Simulation summary

When the MoS2/ZrSe2 vdW heterojunction is calculated with r²SCAN+rVV10 with HSE06 band edges, the CBM of MoS2 relative to ZrSe2 is 0.733 eV.

We ran r²SCAN+rVV10 with HSE06 band edges on the WSTe/MoxW1−xS2 (x = 0.5) vdW heterojunction and found that its CBM of WSTe relative to Mo0.5W0.5S2 is 0.988 eV.